Calculated properties

compound & space group & system & method & remark & result & experiment \\
\hline
orthorhombic LaAg₄Ga₂ & No. 65 & - & r2SCAN & - & DOS at the Fermi level 0.45 per eV per atom & - \\
monoclinic KVBr₆ & No. 12 & - & vdW-DF-cx & doubtful: the gap is so narrow that the bands may be inverted & directionally averaged hole effective mass (harmonic mean) 0.660 m_e & - \\
orthorhombic GaTeCl & No. 58 & Te(Ga) & HSE06 & - & (+/0) donor level above the valence band 1.28 eV; (+/0) donor level below the conduction band 1.75 eV; (0/−) acceptor level above the valence band 1.80 eV & - \\
r-BN & - & - & r2SCAN+rVV10 & - & density ρ 2.34 g/cm3; E_compound − E_competing phases -1229 meV atom⁻¹; atomization energy per atom 6.96 eV/atom & density = 2.25 g/cm³ (rhombohedral); BN (phase not stated): cohesive energy = 308.48 kcal/mol (single crystal, atomization enthalpy at 298.15 K) \\
triclinic Rb₅PuO₄ & No. 2 & - & r2SCAN+rVV10 & - & energy above hull (E_hull) 40 meV atom⁻¹; atomization energy per atom 3.74 eV/atom; density ρ 4.26 g/cm3; DFT+SOC formation energy -1.831 eV/atom & - \\
monoclinic K₂TeS₄ & No. 12 & - & r2SCAN+rVV10 & - & minimum S–S interatomic distance 2.08 Å; nearest-neighbour Te–S distance 2.70 Å; nearest-neighbour K–S distance 3.22 Å & - \\
hexagonal ZrAgSn & No. 186 & - & r2SCAN & - & mean imaginary part of the interband dielectric function from 800 to 2500 nm 28 & - \\
orthorhombic ordered Mg₀.₂₅Cd₀.₇₅S & No. 31 & - & HSE06 & - & heat of formation -0.98 eV/atom & - \\